formula & space group & method & cell volume [Å³] & number of atoms in the cell \\
\hline
Y3InN & Pm-3m & r²SCAN+rVV10 & 110.2 & 5 \\